Calculated properties

crystal, space group, theory, result
KBr3, Pa-3, r²SCAN+rVV10, unit cell volume (Z = 4) 532.8 Å³
Ni5CuFe, #44, EAM (force field), volume of the conventional unit cell 155.9 Å³; number of formula units Z 2
AlCo2B2, #12, DFT (r2SCAN), unit-cell volume (20 atoms) 174.0 Å³; volume per atom 8.700 Å³
WNb2ZrC4, #160, DFT (PBEsol), volume of the unit cell (hexagonal axes) 267.8 Å³; number of atoms in the cell 24
ScBa6Li, #187, PET-MAD-S 1.6 (machine-learned potential), unit cell volume (Z = 1) 403.1 Å³
layered antiperovskite Li7O2Br3, #139, DFT (r2SCAN), volume of the unit cell (24 atoms) 334.1 Å³
LuCsS2, #194, PET-OMAD-S+D3(BJ) (machine-learned potential), volume of the unit cell 204.4 Å³; number of formula units Z 2
TcIrMg2O6, #2, DFT (r2SCAN), volume of the unit cell 210.8 Å³; number of atoms in the cell 20; volume per atom 10.54 Å³
cubic antiperovskite BiSr3N, -, r²SCANh, unit cell volume (Z = 1) 142.2 Å³
ReW3, #131, DFT (PBEsol), volume of the unit cell (8 atoms) 125.0 Å³; volume per atom 15.62 Å³
Ni2RhTe4, C2/m, DFT (PBEsol), unit cell volume (14 atoms) 283.6 Å³
Cr4MoSc, #216, HISS, unit cell volume (Z = 4) 317.2 Å³
InAl4GaN6, P3m1, DFT (PBEsol), cell volume 136.8 Å³; number of atoms in the cell 12; volume per atom 11.40 Å³
Zn2Pd2Ba, #139, DFT (r2SCAN), cell volume V (Z = 2) 212.2 Å³; volume per atom 21.22 Å³
AuRh2Mg5, #55, DFT (r2SCAN), unit cell volume (Z = 2) 266.9 Å³
hexagonal diamond Si, P63/mmc, PET-OMat-S (machine-learned potential), conventional cell volume 81.68 Å³; number of atoms in the cell 4
Ni3ScB2, #191, DFT (r2SCAN), volume of the conventional unit cell 61.80 Å³; number of formula units Z 1
SnGe3, P-3m1, DFT (LDA), unit cell volume 196.1 Å³; number of formula units Z 2
D022 TaPd3, I4/mmm, DFT (r2SCAN), unit cell volume 122.2 Å³; number of formula units Z 2; volume per atom 15.27 Å³
NiFeNbMg, #216, DFT (PBEsol), volume of the unit cell 215.0 Å³; number of atoms in the cell 16
hcp Ti, -, EAM (force field), cell volume V 35.34 Å³; number of atoms in the cell 2
Ni7Ge, #187, DFT (PBEsol), unit-cell volume 85.42 Å³; number of atoms in the cell 8
RhCu2O2F, #11, r²SCAN+U, cell volume 147.7 Å³; number of formula units Z 2; volume per atom 12.31 Å³
ZrSi, Fm-3m, DFT (r2SCAN), unit-cell volume 157.7 Å³; number of formula units Z 4
BiInAgCo, #31, DFT (PBEsol), volume of the unit cell 158.6 Å³; number of atoms in the cell 8; volume per atom 19.82 Å³
Ir3Pt4W, #139, DFT (PBEsol), cell volume V 235.1 Å³; number of atoms in the cell 16
HfZnO3, #38, DFT (r2SCAN), volume of the unit cell 168.9 Å³; number of formula units Z 2
Au2Co2Se5, #12, r²SCAN+rVV10, conventional cell volume (36 atoms) 744.5 Å³
Ni2Mn2N, #65, DFT (PBE), volume of the unit cell (Z = 2) 107.1 Å³; volume per atom 10.71 Å³
FeOCl-type ZrNCl, -, HSE06+D3, cell volume (Z = 2) 113.6 Å³
ZnSiSb2, #33, vdW-DF2, unit cell volume (Z = 4) 496.3 Å³
PtGaSe, P21/c, hybrid DFT (HSE06), volume of the unit cell (12 atoms) 223.0 Å³; volume per atom 18.58 Å³